Formula	Space group	Functional	Result
In4Al2PSb5	P3m1, #156	r2SCAN+SOC	unit cell volume 379.0 Å³; number of atoms in the cell 12
Cd3Zn2HgO6	C2/m	r2SCAN meta-GGA	unit cell volume (24 atoms) 294.7 Å³; volume per atom 12.28 Å³
Sc6Cu2In	Immm	r2SCAN meta-GGA	unit cell volume 763.6 Å³; number of atoms in the cell 36; volume per atom 21.21 Å³
Pd5Se4	P21/c, #14	vdW-DF2	unit cell volume 387.0 Å³; number of formula units Z 2
SrMg2CrN4	Pmn21	HSE06 hybrid DFT	unit cell volume (Z = 2) 216.7 Å³
EuIr2Ge2	Fmmm	MACE-MPA-0 (machine-learned potential)	unit cell volume (Z = 4) 378.0 Å³
RuBiPb	Fdd2, #43	HSE06 hybrid DFT	unit cell volume (Z = 16) 1149 Å³
Ta2WPtSe8	P3m1, #156	rVV10	unit cell volume 269.7 Å³; number of atoms in the cell 12